Simulation summary

Ag2Mo2O7 in P-1; r²SCAN; bulk modulus: 62 GPa
monoclinic La$_{2}$Zr$_{3}$N$_{6}$ in C2/m, no. 12; r²SCAN; bulk modulus: 162 GPa
orthorhombic Hf$_{2}$TiFe$_{4}$Ge$_{4}$ in Immm, no. 71; MACE-MPA-0 (machine-learned potential); bulk modulus: 156 GPa
monoclinic In$_{5}$NAs$_{3}$Sb in Cm, no. 8; PET-OMAD-S (machine-learned potential); bulk modulus: 58 GPa
rhombohedral Y$_{2}$FeCo$_{3}$ in R$\bar{3}$m, no. 166; PET-OMat-S (machine-learned potential); bulk modulus: 100 GPa
tetragonal Fe$_{4}$Co$_{2}$GeSi in P$\bar{4}$m2, no. 115; r²SCAN; bulk modulus: 193 GPa
BaCuO2Br in Cmcm; r²SCAN; bulk modulus: 46 GPa
orthorhombic NiPd$_{6}$Ga$_{2}$ in Fmmm, no. 69; r²SCAN; bulk modulus: 169 GPa
Sr2YMn2FeO9 in P3; r2SCAN+U; bulk modulus: 185 GPa
Ba2Pt3InGa4 in P-4m2; r²SCAN; bulk modulus: 82 GPa
rhombohedral Ti$_{2}$Al$_{3}$Ru$_{3}$ in R$\bar{3}$m, no. 166; PBEsol; bulk modulus: 170 GPa
RbVO(SO4)2 in P212121; r²SCAN; bulk modulus: 28 GPa
cubic Ba$_{4}$As$_{2}$S in Fd$\bar{3}$m, no. 227, cell parameters taken from Ba$_{4}$P$_{2}$S; PBEsol; bulk modulus: 34 GPa
PbBrF in P4/nmm; MS2; bulk modulus: 37 GPa
Sr3PBr3 in Pm-3m; PBEsol; bulk modulus: 34 GPa
monoclinic PdP$_{4}$ in P2$_{1}$/c, no. 14; r²SCAN; bulk modulus: 95 GPa
trigonal Hf$_{6}$Ti$_{3}$C$_{2}$N$_{6}$ in P$\bar{3}$1m, no. 162; r²SCAN; bulk modulus: 243 GPa
RhCo2Ir9 in P4/mmm; MACE-MPA-0 (machine-learned potential); bulk modulus: 360 GPa
strontianite (SrCO$_{3}$) in Pnma, no. 62; r²SCAN; bulk modulus: 65 GPa [expt.: bulk modulus 59 GPa (strontianite (aragonite type), single crystal, 298 K, adiabatic, from single-crystal stiffnesses, Brillouin spectroscopy)]
orthorhombic Y$_{2}$MnB$_{10}$ in Pbam, no. 55; r²SCAN; bulk modulus: 185 GPa
trigonal NbPt$_{2}$S$_{5}$Se in P3m1, no. 156; rVV10; bulk modulus: 49 GPa
hawleyite (CdS), structure relaxed at the r²SCAN level; AFQMC, under hydrostatic pressure (remark: in a supercell of 8 atoms, carried to the infinite crystal by the RPA); bulk modulus: 66 GPa [expt.: CdS (P63mc): bulk modulus 62 GPa]
tetragonal SrY$_{3}$Mg$_{4}$ in P4/mmm, no. 123; PBEsol; bulk modulus: 36 GPa
pyrite-type MnTe2 in Pa-3; r2SCAN+rVV10; bulk modulus: 44 GPa [expt.: bulk modulus 32.4 GPa (pyrite)]
La3V2N6 in I4/mmm; r²SCAN; bulk modulus: 163 GPa
monoclinic Ba$_{2}$CdTe$_{4}$ in Pc, no. 7; r2SCAN+rVV10; bulk modulus: 31 GPa
orthorhombic Hf$_{3}$NbCN$_{3}$ in Amm2, no. 38; r²SCAN (remark: doubtful: two programs disagree under PBEsol); bulk modulus: 276 GPa
hexagonal MgAu$_{4}$Al$_{2}$ in P6$_{3}$/mmc, no. 194; r²SCAN; bulk modulus: 124 GPa
tetragonal Ca$_{3}$ZnIn$_{12}$ in P4/mmm, no. 123; r²SCAN; bulk modulus: 42 GPa
cubic ScCuAuIn in F$\bar{4}$3m, no. 216; r²SCAN; bulk modulus: 114 GPa
VFe6Rh in P4/mmm; r²SCAN; bulk modulus: 179 GPa
ZrRh2Si2 in I4/mmm; r²SCAN; bulk modulus: 203 GPa